At the PBE level, WCo (space group P-6m2) (remark: another spin order may be lower) shows a net moment of 0.52 μB/formula unit.
At the PBEsol level, Mn7SiO12 (space group I41/acd) (remark: in its own antiferromagnetic order) shows a net moment of 0.00 μB/formula unit.
According to r2SCAN, tetragonal MgPt₅Se (space group P4/mmm) has a net moment of 0.00 μB/formula unit.
According to r2SCAN+rVV10, monoclinic Bi₂CrSbS₆ (space group P2₁/m) (remark: the magnetic order is undecided) has a net moment of 3.0 μB/formula unit.